{"compound": "RhPtZnIn", "space_group": "Pmmm", "method": "r²SCAN", "G [GPa]": 68.3, "elastic modulus [GPa]": 182, "Poisson's ratio": 0.33, "density ρ [g/cm3]": 12.9, "bulk modulus [GPa]": 180, "elastic anisotropy (universal index)": 0.90}
{"compound": "Mo3RuB3", "space_group": "Cmcm", "method": "r²SCAN", "resistivity × MFP, worst axis [×10⁻¹⁶ Ω m²]": 14.2}
{"compound": "Fe4Ni7Ir", "space_group": "P-1", "method": "r²SCAN", "mean atoms-in-molecules (AIM) basin volume for Fe [Å3]": 10.5, "mean atoms-in-molecules (AIM) basin volume for Ni [Å3]": 11.1, "mean atoms-in-molecules (AIM) basin volume for Ir [Å3]": 16.8}
{"compound": "C17H17ClN2O2", "space_group": "Pc", "method": "r2SCAN+rVV10", "main component V_zz of the EFG tensor at Cl [×10²¹ V/m²]": 35.0, "EFG asymmetry (Cl)": 0.10, "Cl quadrupolar coupling constant C_Q (absolute value) [MHz]": 69.1, "highest nuclear quadrupole resonance frequency of chlorine [MHz]": 34.6}